Computed values

SevenNet-0 (machine-learned potential) run on Ba2CaTi3O9 (P-3m1) finished: volume of the unit cell = 190.2 Å³, number of formula units Z = 1
GGA-PBEsol run on Ba2O6SbV (Fm-3m) finished: volume of the unit cell = 522.6 Å³, number of atoms in the cell = 40
r²SCAN run on As4Cu3Sr2 (P-4m2) finished: volume of the unit cell = 181.5 Å³, number of atoms in the cell = 9, volume per atom = 20.17 Å³
GGA-PBE run on rock salt tantalum monocarbide (Fm-3m) finished: volume of the unit cell = 89.58 Å³, number of formula units Z = 4
r²SCAN run on Fr2O12Te3U (R-3m) finished: volume of the unit cell (hexagonal axes) = 898.0 Å³, number of atoms in the cell = 54
r2SCAN+rVV10 run on Ag2Br2ITl (P21/m) finished: volume of the unit cell = 363.7 Å³, number of atoms in the cell = 12
r²SCAN run on Ag2CLa6 (P21/c) finished: volume of the unit cell = 554.0 Å³, number of atoms in the cell = 18
GGA-PBEsol run on B2 nickel monoaluminide finished: volume of the unit cell (Z = 1) = 23.46 Å³, volume per atom = 11.73 Å³
r2SCAN+SOC run on AlCa5Pb4 (P4/mmm) finished: volume of the unit cell (Z = 1) = 287.6 Å³, volume per atom = 28.76 Å³
r2SCAN+rVV10 run on AgCs2F4 (Cmce) finished: volume of the unit cell (Z = 4) = 577.1 Å³, volume per atom = 20.61 Å³
PBE0 run on KMg(CO3)(HCO3)·H2O (P1) finished: volume of the unit cell (Z = 1) = 145.7 Å³
HSE06+D3 run on NO5V (P4/nmm) finished: volume of the unit cell (14 atoms) = 147.2 Å³
GFN1-xTB (tight binding) run on CNTi2 (P4/mmm) finished: volume of the unit cell (Z = 1) = 38.11 Å³
r²SCAN run on As3Mg2PPb2 (R3m) finished: volume of the unit cell (hexagonal axes) = 684.5 Å³, number of formula units Z = 3, volume per atom = 28.52 Å³
SevenNet-l3i5 (machine-learned potential) run on K2TaNbO6 (Fm-3m) finished: volume of the unit cell = 528.9 Å³, number of atoms in the cell = 40, volume per atom = 13.22 Å³
r2SCAN+U run on F7O5V4 (P1) finished: volume of the unit cell = 199.2 Å³, number of formula units Z = 1
r²SCAN run on MnO2 (manganese(IV) oxide) (C2/m) finished: volume of the unit cell (90 atoms) = 1321 Å³
GGA-PBE run on HfO6Pb2Zr (P4/mmm) finished: volume of the unit cell = 145.0 Å³, number of formula units Z = 1
GFN1-xTB (tight binding) run on ordered Sn0.125Ge0.125Si0.75 (Pm) finished: volume of the unit cell = 186.0 Å³, number of atoms in the cell = 8
r2SCAN+U run on Ba2FeO6U (Fm-3m) finished: volume of the unit cell (Z = 4) = 588.8 Å³, volume per atom = 14.72 Å³
SevenNet-l3i5 (machine-learned potential) run on ordered TiTa0.5Nb0.5N2 (P3m1) finished: volume of the unit cell (8 atoms) = 101.9 Å³
PET-OMAD-S (machine-learned potential) run on BeCu2Br4 (I-42m) finished: volume of the unit cell = 321.8 Å³, number of atoms in the cell = 14
r²SCAN run on Ca9O9Re (P4/nmm) finished: volume of the unit cell (38 atoms) = 523.3 Å³
r²SCAN run on H5LiNaNi (Pmmm) finished: volume of the unit cell = 72.72 Å³, number of atoms in the cell = 8